When Ti2O (P42/mnm) is calculated with PBEsol+DMFT, the electronic heat capacity coefficient is 5.298 mJ/(mol K²).
We ran PBEsol+DMFT on RhW3 (Immm, orthorhombic) (using the W3Ag cell parameters) and found that its electronic heat capacity coefficient is 9.720 mJ/(mol K²).
When rutile VO2 (P42/mnm) is calculated with PBEsol+DMFT, the electronic heat capacity coefficient is 21.099 mJ/(mol K²).
When Bi2Co2VTi (P-4m2, tetragonal) (using the TiVCo2Sb2 cell parameters) is calculated with PBEsol+DMFT, the electronic heat capacity coefficient is 53.418 mJ/(mol K²).
We ran PBEsol+DMFT on CrB-type NbB (biaxial ε_∥ = +2%, (010) plane) and found that its electronic heat capacity coefficient is 1.266 mJ/(mol K²). Experiment gives unstrained NbB (Cmcm) a Sommerfeld coefficient of 1.39 mJ/(mol K²) (traces of Nb3B2).
We ran PBEsol+DMFT on SnCoPd2 (F-43m, cubic) and found that its electronic heat capacity coefficient is 50.44 mJ/(mol K²).
We ran PBEsol+DMFT on 1T-NbTe2 (P-3m1, trigonal) and found that its electronic heat capacity coefficient is 5.514 mJ/(mol K²). Experimentally, NbTe2 (C2/m) has a Sommerfeld coefficient of 3 mJ/(mol K²).
When MoSi2 (P4/mmm, tetragonal) is calculated with PBEsol+DMFT, the electronic heat capacity coefficient is 5.367 mJ/(mol K²). As measured, MoSi2 (I4/mmm) has a Sommerfeld coefficient of 0.57 mJ/(mol K²) (low-temperature specific heat).
When InCuCo2 (P4/mmm, tetragonal) is calculated with PBEsol+DMFT, the electronic heat capacity coefficient is 71.04 mJ/(mol K²).
When LaCr2Si2C (P4/mmm) is calculated with PBEsol+DMFT, the electronic heat capacity coefficient is 22.782 mJ/(mol K²).
We ran PBEsol+DMFT on Ni4Zn (I4/m) and found that its electronic heat capacity coefficient is 54.90 mJ/(mol K²).
We ran PBEsol+DMFT on Sr2TiNbO6 (I4/m) (+2% uniaxial strain along [110]) and found that its electronic heat capacity coefficient is 7.96 mJ/(mol K²).
We ran PBEsol+DMFT on Nb2Hf2B3 (C2/m, monoclinic) (biaxial ε_∥ = -1%, (001) plane) and found that its electronic heat capacity coefficient is 6.664 mJ/(mol K²).
When TiGaSi (Cmcm) (-2.4% biaxial strain in the (001) plane) is calculated with PBEsol+DMFT, the electronic heat capacity coefficient is 4.446 mJ/(mol K²).
When Zr4HfVN6 (C2/m) is calculated with PBEsol+DMFT, the electronic heat capacity coefficient is 17.74 mJ/(mol K²).
When Ni2BaP2 (I4/mmm, tetragonal) (P = 1.5 GPa) is calculated with PBEsol+DMFT, the electronic heat capacity coefficient is 8.840 mJ/(mol K²).